We ran r²SCAN with HSE06 band edges on a vacant mercury site (VHg) in monoclinic ordered Hg0.5Cd0.5O in C2/m (atomic chemical potentials pinned by the products of host decomposition) (remark: The perfect crystal gains by a distortion that a defect or a carrier set off in another calculation, so it is probably unstable at 0 K, and these numbers are for the undistorted form) and found that its formation energy with Fermi level at valence band top (charge +2) is 0.56 eV, its formation energy with Fermi level at valence band top (charge +1) is 1.07 eV, its formation energy with Fermi level at valence band top (charge 0) is 2.71 eV and its formation energy with Fermi level at valence band top (charge -2) is 6.10 eV.
When a vacant phosphorus site (VP) in tetragonal ordered Cd0.5Zn0.5GeP2 in I-4 (growth conditions giving the lowest defect formation energy) is calculated with r²SCAN with HSE06 band edges, the formation energy with Fermi level at valence band top (charge +3) is 1.67 eV, the formation energy with Fermi level at valence band top (charge +2) is 1.76 eV, the formation energy with Fermi level at valence band top (charge +1) is 1.29 eV, the formation energy with Fermi level at valence band top (charge 0) is 1.76 eV, the formation energy with Fermi level at valence band top (charge -1) is 2.51 eV and the formation energy with Fermi level at valence band top (charge -2) is 4.46 eV.
We ran r²SCAN+rVV10 with HSE06 band edges on hafnium substituting for indium (HfIn) in indium phosphide (growth conditions giving the lowest defect formation energy) and found that its formation energy with Fermi level at valence band top (charge +1) is 0.87 eV and its formation energy with Fermi level at valence band top (charge 0) is 2.28 eV.
We ran r²SCAN+rVV10 with HSE06 band edges on a vacant zinc site (VZn) in rhombohedral ordered Cd0.5Zn0.5Se in R3m (growth conditions giving the lowest defect formation energy) and found that its formation energy with Fermi level at valence band top (charge +2) is 1.91 eV, its formation energy with Fermi level at valence band top (charge -1) is 2.24 eV and its formation energy with Fermi level at valence band top (charge -2) is 2.99 eV.
We ran r²SCAN with HSE06 band edges on sulfur substituting for oxygen (SO) in rutile tin dioxide in P42/mnm (growth conditions giving the lowest defect formation energy) and found that its formation energy with Fermi level at valence band top (charge +1) is 1.32 eV and its formation energy with Fermi level at valence band top (charge 0) is 2.45 eV.
When carbon substituting for oxygen (CO) in 3R-CuLaO2 (growth conditions giving the lowest defect formation energy) is calculated with r²SCAN with HSE06 band edges, the formation energy with Fermi level at valence band top (charge 0) is 8.47 eV, the formation energy with Fermi level at valence band top (charge -1) is 10.93 eV and the formation energy with Fermi level at valence band top (charge -2) is 14.00 eV.
We ran r²SCAN with HSE06 band edges on hydrogen at an interstitial site (H_i) in orthorhombic GaS6Y3 in Cmc21 (growth conditions giving the lowest defect formation energy) and found that its formation energy with Fermi level at valence band top (charge +1) is -0.19 eV, its formation energy with Fermi level at valence band top (charge 0) is 2.55 eV and its formation energy with Fermi level at valence band top (charge -1) is 3.39 eV.
We ran r²SCAN+rVV10 with HSE06 band edges on chromium substituting for gallium (CrGa) in orthorhombic As3Ga5Se3 in Pmm2 (at (0, 0.34, 0.01), Wyckoff 2g, synthesis conditions most conducive to this defect) and found that its formation energy with Fermi level at valence band top (charge +1) is 1.20 eV, its formation energy with Fermi level at valence band top (charge 0) is 1.28 eV, its formation energy with Fermi level at valence band top (charge -1) is 2.21 eV and its formation energy with Fermi level at valence band top (charge -2) is 3.95 eV.
When aluminum substituting for silicon (AlSi) in monoclinic Cu2S3SiTeZn in Cm (growth conditions giving the lowest defect formation energy) is calculated with r²SCAN with HSE06 band edges, the formation energy with Fermi level at valence band top (charge 0) is 0.81 eV and the formation energy with Fermi level at valence band top (charge -1) is 1.02 eV.
When a vacant cobalt site (VCo) in half-Heusler CoSnTa (growth conditions giving the lowest defect formation energy) is calculated with r²SCAN with HSE06 band edges, the formation energy with Fermi level at valence band top (charge +3) is 0.68 eV, the formation energy with Fermi level at valence band top (charge +2) is 0.89 eV, the formation energy with Fermi level at valence band top (charge +1) is 1.20 eV and the formation energy with Fermi level at valence band top (charge 0) is 2.71 eV.
When a selenium antisite on the molybdenum site (SeMo) in trigonal ordered MoSe1.5S0.5 in P3m1 (growth environment in which the defect forms most readily, lattice site 1b (1/3, 2/3, 0.49)) is calculated with r²SCAN+rVV10 with HSE06 band edges, the formation energy with Fermi level at valence band top (charge 0) is 3.27 eV, the formation energy with Fermi level at valence band top (charge -1) is 4.04 eV and the formation energy with Fermi level at valence band top (charge -2) is 5.32 eV.
We ran r²SCAN with HSE06 band edges on sulfur substituting for oxygen (SO) in titanium dioxide-II (growth conditions giving the lowest defect formation energy) (remark: further charges may be stable) and found that its formation energy with Fermi level at valence band top (charge +4) is -7.05 eV, its formation energy with Fermi level at valence band top (charge +3) is -3.88 eV, its formation energy with Fermi level at valence band top (charge +2) is -2.45 eV and its formation energy with Fermi level at valence band top (charge 0) is 2.29 eV.
When nitrogen substituting for sulfur (NS) in hexagonal S2Se4W3 in P-6m2 (growth conditions giving the lowest defect formation energy) is calculated with r²SCAN+rVV10 with HSE06 band edges (remark: The perfect crystal gains by a distortion that a defect or a carrier set off in another calculation, so it is probably unstable at 0 K, and these numbers are for the undistorted form), the formation energy with Fermi level at valence band top (charge 0) is 1.52 eV and the formation energy with Fermi level at valence band top (charge -1) is 1.74 eV.
We ran r²SCAN+rVV10 with HSE06 band edges on lithium at an interstitial site (Li_i) in orthorhombic F2OPt in Pca21 (atomic chemical potentials pinned by the products of host decomposition) (remark: further charges may be stable) and found that its formation energy with Fermi level at valence band top (charge +1) is -1.17 eV.
We ran r²SCAN with HSE06 band edges on a vacant cesium site (VCs) in orthorhombic Cs2O9P2U in Pmmn (4f site at (0.57, 0.25, 0.49), at the chemical potential limit giving the lowest defect formation energy) (remark: further charges may be stable) and found that its formation energy with Fermi level at valence band top (charge 0) is 1.65 eV and its formation energy with Fermi level at valence band top (charge -1) is 3.24 eV.
When a magnesium antisite on the zinc site (MgZn) in tetragonal ordered Mg0.5Hg0.25Zn0.25S in I-42m (growth conditions giving the lowest defect formation energy) is calculated with r²SCAN with HSE06 band edges (remark: further charges may be stable), the formation energy with Fermi level at valence band top (charge +2) is -0.16 eV and the formation energy with Fermi level at valence band top (charge 0) is 0.02 eV.
When phosphorus substituting for sulfur (PS) in orthorhombic Ni3S8Ta2 in Pbam (at (0.01, 0.85, 0), Wyckoff 4g, synthesis conditions most conducive to this defect) is calculated with r²SCAN with HSE06 band edges, the formation energy with Fermi level at valence band top (charge -1) is 2.09 eV.
We ran r²SCAN with HSE06 band edges on a gallium antisite on the aluminum site (GaAl) in tetragonal ordered Ga0.5Al0.5P in P-4m2 (growth conditions giving the lowest defect formation energy) and found that its formation energy with Fermi level at valence band top (charge 0) is 0.01 eV.
We ran r²SCAN with HSE06 band edges on hydrogen at an interstitial site (H_i) in monoclinic Ca2O8Zr3 in C2/m (growth conditions giving the lowest defect formation energy) and found that its formation energy with Fermi level at valence band top (charge +1) is -2.60 eV and its formation energy with Fermi level at valence band top (charge -1) is 5.95 eV.
We ran r²SCAN with HSE06 band edges on aluminum substituting for silicon (AlSi) in monoclinic O6Si2Zr in C2/c (growth conditions giving the lowest defect formation energy) (remark: further charges may be stable) and found that its formation energy with Fermi level at valence band top (charge +2) is 1.92 eV, its formation energy with Fermi level at valence band top (charge +1) is 2.46 eV, its formation energy with Fermi level at valence band top (charge 0) is 1.88 eV and its formation energy with Fermi level at valence band top (charge -1) is 3.77 eV.
When interstitial O in ZnInGaO4 in R3m (in the growth that favours it most) is calculated with r²SCAN with HSE06 band edges, the formation energy with Fermi level at valence band top (charge +2) is 2.68 eV, the formation energy with Fermi level at valence band top (charge +1) is 1.68 eV, the formation energy with Fermi level at valence band top (charge 0) is 2.91 eV and the formation energy with Fermi level at valence band top (charge -2) is 8.13 eV.
When iron substituting for actinium (FeAc) in tetragonal AcFS in P4/nmm (growth conditions giving the lowest defect formation energy) is calculated with r²SCAN with HSE06 band edges, the formation energy with Fermi level at valence band top (charge +1) is 1.56 eV, the formation energy with Fermi level at valence band top (charge 0) is 2.18 eV, the formation energy with Fermi level at valence band top (charge -1) is 3.54 eV and the formation energy with Fermi level at valence band top (charge -2) is 6.54 eV.
When copper at an interstitial site (Cu_i) in orthorhombic O7SeTe2 in Pmn21 (atomic chemical potentials pinned by the products of host decomposition) is calculated with r²SCAN+rVV10 with HSE06 band edges (remark: further charges may be stable), the formation energy with Fermi level at valence band top (charge +3) is -1.86 eV, the formation energy with Fermi level at valence band top (charge +2) is -1.91 eV, the formation energy with Fermi level at valence band top (charge 0) is 1.23 eV and the formation energy with Fermi level at valence band top (charge -1) is 3.17 eV.
When a native selenium interstitial (Se_i) in 3R-molybdenum sulfide selenide in R3m (growth conditions giving the lowest defect formation energy) is calculated with r²SCAN+rVV10 with HSE06 band edges, the formation energy with Fermi level at valence band top (charge +2) is 4.28 eV, the formation energy with Fermi level at valence band top (charge +1) is 3.88 eV and the formation energy with Fermi level at valence band top (charge -2) is 7.09 eV.